DFT results

Within MACE-MPA-0 (machine-learned potential), ordered Cd0.4Hg0.6S0.4Te0.6 (Cm) is found to have a ΔH_f of -0.30 eV/atom.

Within r2SCAN, lanthanum aluminum germanide (LaAlGe) (P63/mmc) is found to have a ΔH_f of -0.77 eV/atom.

Within r²SCAN+rVV10, Al4O3 (aluminum oxide) (Pmc21) is found to have a ΔH_f of -2.28 eV/atom.

Within r²SCAN+rVV10, Sr2ZnBiSb (strontium zinc bismuth antimonide) (Cmc21) is found to have a ΔH_f of -0.92 eV/atom.

Within r2SCAN, vanadium arsenide (VAs) (I41md) is found to have a ΔH_f of -0.54 eV/atom.

CdIn2SiAs4 (I-4) was studied in r²SCAN+rVV10, where its ΔH_f equals -0.25 eV/atom.

Within r2SCAN, intermetallic HfMn5Al7 (Imm2) is found to have a ΔH_f of -0.28 eV/atom.

Within r2SCAN, Ba2AlGe2 (barium aluminum germanide) (C2/m) is found to have a ΔH_f of -0.58 eV/atom.